Calculations on C10H20CuN2O4 [P1] with r²SCAN+rVV10 yield an electron mass (at 15° from the normal to the ac plane) of 15 m_e.